Computed values

monoclinic NaAg₂F₆ [No. 15] by HSE06 → magnetic moment 0.00 μB per formula unit
tetragonal Mn₃Co [No. 123] by r²SCAN → magnetic moment per formula unit 4.71 μB